Simulation summary

1. Mg2Mn(CN2)3 (No. 164), temperature: 300: Boltzmann equation in r2SCAN average phonon linewidth-to-frequency ratio at room temperature from the Boltzmann transport equation with r2SCAN 1.60 %, relative coherence contribution to the lattice thermal conductivity at room temperature (BTE, r2SCAN) 5.00 %